DFT results

| Compound | Symmetry | System | Functional | Result |
|---|---|---|---|---|
| rutile MgF2 | P42/mnm | +1% uniaxial strain along [001] | PET-MAD-S 1.6 (machine-learned potential) | E_strain 0.545 meV per atom; uniaxial tensile stress (negative in compression) 1.644 GPa |
| AlVO₄ (aluminum vanadate) | #2 | - | r2SCAN meta-GGA | ΔHf -2.86 eV per atom |
| YThB₂N₂ | #12 | - | r2SCAN meta-GGA | ΔHf -1.38 eV per atom |
| CsKCrI₅ | #105 | - | r2SCAN meta-GGA | D_calc 3.85 g cm⁻³; formation energy ΔEcp relative to the most competing phases 78 meV per atom; cohesion energy 2.55 eV per atom |